monoclinic GaAl2PN2 [Cm, #8] / DFT (PBE) / volume of the unit cell (12 atoms) 166.7 Å³